DFT results

* ZnHfP$_{2}$ in P3m1: HSE06 hybrid DFT volume of the unit cell 78.80 Å³, number of atoms in the cell 4
* Rb4BaAs2 in Pnma: r²SCAN+rVV10 unit-cell volume (28 atoms) 1110 Å³
* Cs$_{4}$BTe$_{2}$I$_{3}$ in C2/m: r2SCAN meta-GGA unit cell volume 933.2 Å³, number of atoms in the cell 20, volume per atom 46.66 Å³
* Sn$_{4}$TeSe$_{3}$ in Pm: r²SCAN+rVV10 volume of the unit cell 228.4 Å³, number of formula units Z 1